DFT results

1. Al(111) on hexagonal MoS$_{2}$(0001): r2SCAN+rVV10 shortest distance across 2.80 Å, interface dipole -0.67 eV